Calculated properties

| Crystal | Symmetry | Functional | Remark | Net moment per formula unit [μB] |
|---|---|---|---|---|
| trigonal LiTlReBr6 | P-31c | r2SCAN+rVV10 | - | 0.00 |
| monoclinic KErW2O8 | C2/c | DFT (r2SCAN) | 4f moments left out | 0.00 |
| orthorhombic Ag2ZnIn2S5 | C222_1 | DFT (r2SCAN) | - | 0.00 |
| SnO | P213 | DFT-PBE | - | 0.00 |
| Ba4TiSnO8 | Cmmm | DFT (r2SCAN) | - | 0.00 |
| cubic GdAl2 | Fd-3m | vdW-DF2 | - | 7.3 |
| tetragonal WSiO5 | P4/n | r2SCAN+U+rVV10 | - | 0.00 |
| GdZr6ReO16 | I422 | DFT (r2SCAN) | - | 0.00 |
| orthorhombic P4Se5 | Pna2_1 | r2SCAN+D4 | - | 0.00 |
| elpasolite Cs2KCrF6 | - | SCAN | - | 3.0 |
| Zn2TiO4 | Imma | r2SCANh | - | 0.00 |
| orthorhombic Ca5MnN5 | Pbcm | DFT (r2SCAN) | - | 0.00 |
| rhombohedral GaGeSiAs | R3m | DFT (r2SCAN) | - | 0.00 |
| rhombohedral CoPt2Cu | R-3m | DFT (r2SCAN) | - | 2.43 |
| Na2Zn12Al5 | R-3m | DFT (r2SCAN) | - | 0.00 |
| monoclinic BaScCl5 | C2/c | DFT (r2SCAN) | - | 0.00 |
| monoclinic Ti4C2O | C2/m | DFT (r2SCAN) | - | 0.00 |
| trigonal MgZn4Se5 | P3m1 | hybrid DFT (HSE06) | - | 0.00 |
| tetragonal Na2La2Ti2GeO10 | I4/mmm | DFT (r2SCAN) | - | 0.00 |
| trigonal BiIn2Te3 | P-3m1 | r2SCAN+rVV10 | - | 0.00 |
| rhombohedral GdB2C | R-3m | DFT (r2SCAN) | the magnetic order is undecided | 0.00 |
| Cd2MnTe3 | Cm | PBEsol+U | - | 0.00 |
| MnSe | Pnma | DFT-PBE | - | 1.0 |
| monoclinic V2MnPd8 | C2/m | hybrid DFT (HSE06) | - | 9.33 |